First-principles data

When c-Zr3N4 (I-43d, cubic) is calculated with DFT (r2SCAN), the electron density-of-states effective mass is 0.66 m_0, the effective density of states for electrons at room temperature is 1.3e+19 per cm³, the CB1–CB2 separation is 0.00 eV, the m_h* is 0.80 m_0, the hole DOS effective mass is 1.8 m_0 and the effective density of states for holes at room temperature is 5.9e+19 per cm³.
We ran r2SCAN+rVV10 on C8H7BrN4 (Pca21) and found that its electron density-of-states effective mass is 4.8 m_0, its effective density of states for electrons at room temperature is 2.7e+20 per cm³, its CB1–CB2 separation is 0.00 eV, its m_h* is 7.7 m_0, its hole DOS effective mass is 11 m_0 and its effective density of states for holes at room temperature is 9.3e+20 per cm³.
When C9H6N2O (P-1) is calculated with r2SCAN+rVV10, the electron density-of-states effective mass is 11 m_0, the effective density of states for electrons at room temperature is 8.6e+20 per cm³, the CB1–CB2 separation is 0.01 eV, the m_h* is 9.1 m_0, the hole DOS effective mass is 7.4 m_0 and the effective density of states for holes at room temperature is 5.1e+20 per cm³.
We ran DFT (r2SCAN) on NaSrCuS2 (P2/c, monoclinic) and found that its electron density-of-states effective mass is 0.55 m_0, its effective density of states for electrons at room temperature is 1e+19 per cm³, its CB1–CB2 separation is 0.41 eV, its m_h* is 1.3 m_0, its hole DOS effective mass is 1.5 m_0 and its effective density of states for holes at room temperature is 4.6e+19 per cm³.
When SrCaCd2O4 (Cmmm, orthorhombic) is calculated with DFT (r2SCAN), the electron density-of-states effective mass is 0.19 m_0, the effective density of states for electrons at room temperature is 2.1e+18 per cm³, the CB1–CB2 separation is 4.01 eV, the m_h* is 0.95 m_0, the hole DOS effective mass is 3.0 m_0 and the effective density of states for holes at room temperature is 1.3e+20 per cm³.
We ran DFT (r2SCAN) on Cs2CrO4 (Pnma, orthorhombic) and found that its electron density-of-states effective mass is 12 m_0, its effective density of states for electrons at room temperature is 1e+21 per cm³, its CB1–CB2 separation is 0.00 eV, its m_h* is 10 m_0, its hole DOS effective mass is 18 m_0 and its effective density of states for holes at room temperature is 1.8e+21 per cm³.
When Li3TlMg4F12 (Im-3, cubic) is calculated with DFT (r2SCAN), the electron density-of-states effective mass is 4.3 m_0, the effective density of states for electrons at room temperature is 2.3e+20 per cm³, the CB1–CB2 separation is 0.69 eV, the m_h* is 3.5 m_0, the hole DOS effective mass is 4.9 m_0 and the effective density of states for holes at room temperature is 2.7e+20 per cm³.
We ran r2SCAN+U on FeV2O6 (P1, triclinic) and found that its electron density-of-states effective mass is 5.3 m_0, its effective density of states for electrons at room temperature is 3e+20 per cm³, its ΔE to next CB (same spin) is 0.14 eV, its m_h* is 6.1 m_0, its hole DOS effective mass is 4.8 m_0 and its effective density of states for holes at room temperature is 2.6e+20 per cm³.
When ZnCrSnF6 (Cc, monoclinic) is calculated with r2SCAN+U, the electron density-of-states effective mass is 0.95 m_0, the effective density of states for electrons at room temperature is 2.3e+19 per cm³, the ΔE to next CB (same spin) is 0.37 eV, the ΔE from CBM to opposite-spin CBM is 0.21 eV, the m_h* is 34 m_0 and the hole DOS effective mass is 10 m_0.
We ran r2SCAN+U+rVV10 on MnNbOF5·4H2O (P2_1, monoclinic) and found that its electron density-of-states effective mass is 34 m_0, its effective density of states for electrons at room temperature is 5e+21 per cm³, its ΔE to next CB (same spin) is 0.00 eV, its hole DOS effective mass is 26 m_0, its effective density of states for holes at room temperature is 3.3e+21 per cm³ and its ΔE to next VB (same spin) is 0.00 eV.
When BaIr2P2 (P3_221, trigonal) is calculated with DFT (r2SCAN), the electron density-of-states effective mass is 2.4 m_0, the effective density of states for electrons at room temperature is 9.1e+19 per cm³, the CB1–CB2 separation is 0.29 eV, the m_h* is 0.43 m_0, the hole DOS effective mass is 1.5 m_0 and the effective density of states for holes at room temperature is 4.7e+19 per cm³.
We ran DFT (r2SCAN) on Mg3HfTi2N6 (C2/m, monoclinic) and found that its electron density-of-states effective mass is 0.89 m_0, its effective density of states for electrons at room temperature is 2.1e+19 per cm³, its CB1–CB2 separation is 0.87 eV, its m_h* is 0.57 m_0, its hole DOS effective mass is 1.1 m_0 and its effective density of states for holes at room temperature is 2.8e+19 per cm³.